Computed values

- hexagonal Al$_3$Zr$_5$N in P6$_3$/mcm: PET-MAD corrected by r2SCAN, by thermodynamic integration ΔH$_{fus}$ (DFT-corrected potential) 259.2 kJ/mol, relative volume change upon melting from a DFT-corrected interatomic potential 4.7 %, melting temperature 2018 K
- monoclinic RuNdSr$_2$O$_6$ in Pc: PET-OMat corrected by r2SCAN, by thermodynamic integration ΔH$_{fus}$ (DFT-corrected potential) 126 kJ/mol, relative volume change upon melting from a DFT-corrected interatomic potential 13.0 %, melting temperature 1602 K